Simulation summary

According to r2SCAN+rVV10, MgBr2 [P-3m1] has a magnesium electric field gradient (Vzz) of 0.112 ×10²¹ V/m², an EFG asymmetry (Mg) of 0.00, a magnitude of e²qQ/h at the Mg site of 0.539 MHz, a highest Mg NQR frequency of 0.162 MHz, a bromine electric field gradient (Vzz) of -3.31 ×10²¹ V/m² and an EFG asymmetry (Br) of 0.00. According to r2SCAN, tetragonal LaRhGa6 [P4/mmm] has a lanthanum electric field gradient (Vzz) of 6.22 ×10²¹ V/m², an EFG asymmetry (La) of 0.00, a magnitude of e²qQ/h at the La site of 31.0 MHz, a highest La NQR frequency of 6.64 MHz, a rhodium electric field gradient (Vzz) of 0.61 ×10²¹ V/m² and an EFG asymmetry (Rh) of 0.00. According to r2SCAN, hexagonal Zr3Pt2In3 [P-62m] has a zirconium electric field gradient (Vzz) of 8.08 ×10²¹ V/m², an EFG asymmetry (Zr) of 0.44, a magnitude of e²qQ/h at the Zr site of 34.4 MHz, a highest Zr NQR frequency of 9.96 MHz, an indium electric field gradient (Vzz) of -8.50 ×10²¹ V/m² and an EFG asymmetry (In) of 0.32. According to r2SCAN+rVV10, rhombohedral Ca2N [R-3m] has a calcium electric field gradient (Vzz) of 0.71 ×10²¹ V/m², an EFG asymmetry (Ca) of 0.00, a magnitude of e²qQ/h at the Ca site of 0.702 MHz, a highest Ca NQR frequency of 0.150 MHz, a nitrogen electric field gradient (Vzz) of 1.39 ×10²¹ V/m² and an EFG asymmetry (N) of 0.00. According to r2SCAN+rVV10, triclinic C20H14F4I2N4O2 [P-1] has an oxygen electric field gradient (Vzz) of -13.9 ×10²¹ V/m², an EFG asymmetry (O) of 0.37, a magnitude of e²qQ/h at the O site of 8.62 MHz, a highest O NQR frequency of 2.52 MHz, an iodine electric field gradient (Vzz) of 131 ×10²¹ V/m² and an EFG asymmetry (I) of 0.09. At the r2SCAN level, orthorhombic Sr2Pd5Ge4 [Cmce] shows a strontium electric field gradient (Vzz) of 5.68 ×10²¹ V/m², an EFG asymmetry (Sr) of 0.76, a magnitude of e²qQ/h at the Sr site of 41.9 MHz, a highest Sr NQR frequency of 6.64 MHz, a germanium electric field gradient (Vzz) of 9.65 ×10²¹ V/m² and an EFG asymmetry (Ge) of 0.28. According to r2SCAN, monoclinic SrPdF5 [C2/c] has a strontium electric field gradient (Vzz) of 2.07 ×10²¹ V/m², an EFG asymmetry (Sr) of 0.43, a magnitude of e²qQ/h at the Sr site of 15.3 MHz and a highest Sr NQR frequency of 2.51 MHz. According to r2SCAN, tetragonal MgPt4In3 [I4/mmm] has a magnesium electric field gradient (Vzz) of 0.13 ×10²¹ V/m², an EFG asymmetry (Mg) of 0.00, a magnitude of e²qQ/h at the Mg site of 0.634 MHz and a highest Mg NQR frequency of 0.190 MHz. According to r2SCAN, hexagonal Rh2Bi3 [P6_3/mmc] has a rhodium electric field gradient (Vzz) of -1.02 ×10²¹ V/m² and an EFG asymmetry (Rh) of 0.00. At the r2SCAN level, hexagonal BaMg3Ag2 [P6/mmm] shows a silver electric field gradient (Vzz) of 7.04 ×10²¹ V/m² and an EFG asymmetry (Ag) of 0.10. According to r2SCAN+rVV10, Tl3Mg2NpSe6 [C2/m] has a magnesium electric field gradient (Vzz) of 0.169 ×10²¹ V/m², an EFG asymmetry (Mg) of 0.05, a magnitude of e²qQ/h at the Mg site of 0.815 MHz and a highest Mg NQR frequency of 0.244 MHz. According to r2SCAN, rhombohedral Sr2Pd6ZnB [R-3m] has a strontium electric field gradient (Vzz) of 1.09 ×10²¹ V/m², an EFG asymmetry (Sr) of 0.00, a magnitude of e²qQ/h at the Sr site of 8.07 MHz, a highest Sr NQR frequency of 1.35 MHz, a palladium electric field gradient (Vzz) of -7.69 ×10²¹ V/m² and an EFG asymmetry (Pd) of 0.25. According to r2SCAN+rVV10, C31H41ClCuN5O [P1] has a copper electric field gradient (Vzz) of 6.35 ×10²¹ V/m², an EFG asymmetry (Cu) of 0.34, a magnitude of e²qQ/h at the Cu site of 33.8 MHz, a highest Cu NQR frequency of 17.2 MHz, an oxygen electric field gradient (Vzz) of -14.9 ×10²¹ V/m² and an EFG asymmetry (O) of 0.23. According to r2SCAN+rVV10, monoclinic RbCd2InCl6 [C2/c] has an indium electric field gradient (Vzz) of -2.28 ×10²¹ V/m², an EFG asymmetry (In) of 0.42, a magnitude of e²qQ/h at the In site of 42.5 MHz and a highest In NQR frequency of 6.99 MHz. According to r2SCAN+rVV10, Y3Zr2Sb3 [P63/mcm] has an antimony electric field gradient (Vzz) of 6.22 ×10²¹ V/m², an EFG asymmetry (Sb) of 0.56, a magnitude of e²qQ/h at the Sb site of 81.6 MHz and a highest Sb NQR frequency of 23.2 MHz. According to r2SCAN, trigonal BiTiSbO6 [P-31c] has a bismuth electric field gradient (Vzz) of -7.03 ×10²¹ V/m², an EFG asymmetry (Bi) of 0.00, a magnitude of e²qQ/h at the Bi site of 71.7 MHz, a highest Bi NQR frequency of 12.0 MHz, a titanium electric field gradient (Vzz) of 1.77 ×10²¹ V/m² and an EFG asymmetry (Ti) of 0.00.